We ran HSE on delafossite CuAlO2 (R-3m) and found that its calculated least direct gap is 3.97 eV.

We ran r²SCAN on BrClPb (P21/m) and found that its calculated least direct gap is 3.72 eV.

When PdSTe (Pca21) is calculated with HSE, the calculated least direct gap is 1.59 eV.

When BaI8Pb3 (R-3m) is calculated with HSE, the calculated least direct gap is 3.00 eV.

When O5Po2Rb2 (I-4m2) is calculated with r2SCAN+rVV10, the calculated least direct gap is 0.83 eV.

When Br3RbSr (R-3c) is calculated with r²SCAN, the calculated least direct gap is 4.96 eV.

When Cl2IW (Amm2) is calculated with HSE, the calculated least direct gap is 2.56 eV and the density is 4.17 g/cm³.

When Li2AlRhS4 (P21/m) is calculated with HSE, the calculated least direct gap is 1.34 eV.

We ran r²SCAN on SrCaZr2O6 (P21/m) and found that its calculated least direct gap is 4.41 eV.

We ran HSE on ordered Hg0.5Zn0.5Te0.25Se0.75 (C2) and found that its calculated least direct gap is 0.93 eV.

When K2PdBr4Cl2 (I4/mmm) is calculated with HSE, the calculated least direct gap is 1.36 eV.

We ran HSEsol on ordered Li2Ba0.5Sr0.5Te2 (P4/mmm) and found that its calculated least direct gap is 1.89 eV, its density is 4.75 g/cm³ and its energy above competing phases is 61 meV/atom.

When cubic perovskite CsCaCl3 (Pm-3m) is calculated with HSE, the calculated least direct gap is 7.07 eV.

We ran HSE on KPSr (P4/nmm) and found that its calculated least direct gap is 1.91 eV.

We ran HSE on HoO(OH) (Pmn21) (remark: 4f levels left out) and found that its calculated least direct gap is 6.57 eV.

When RbBaAlF6 (P3m1) is calculated with HSE, the calculated least direct gap is 9.86 eV, the density is 4.64 g/cm³ and the energy above competing phases is 12 meV/atom.

We ran HSE on HfO5Te (P-1) and found that its calculated least direct gap is 4.52 eV.

We ran HSE on Pt2Se3Tl (R-3m) and found that its calculated least direct gap is 1.49 eV.

We ran HSE on CdMo3S4 (P1) and found that its calculated least direct gap is 1.79 eV.

We ran HSE on Bi2CuTe4Tl (Cmc21) and found that its calculated least direct gap is 0.94 eV.

When Ba2LaNbO6 (C2/m) is calculated with GGA-PBEsol, the calculated least direct gap is 3.26 eV.

When AuLuSi (F-43m) is calculated with HSE, the calculated least direct gap is 1.38 eV.

When BiBr6LiRb2 (C2/m) is calculated with HSE, the calculated least direct gap is 2.28 eV.

We ran HSE on LuO6PaSr2 (P21/c) and found that its calculated least direct gap is 5.20 eV.